DFT results

At the PBEsol level, PbMgLi2 (Fm-3m) shows an electrical resistivity of a square nanowire 8 nm wide at room temperature (with SOC) of 36.3 μΩ-cm.
According to PBEsol, PtPd2Mg2Na (P4/mmm) has an electrical resistivity of a square nanowire 8 nm wide at room temperature (with SOC) of 17.1 μΩ-cm.